berthierite (FeSb2S4); AM05; volume of the conventional unit cell 532.6 Å³; number of formula units Z 4